DFT results

AgAsS₂ (R3̄) | DFT (r2SCAN) (remark: no self-trapped carrier was found) | stabilisation energy of the self-trapped hole relative to the delocalised hole 0.00 eV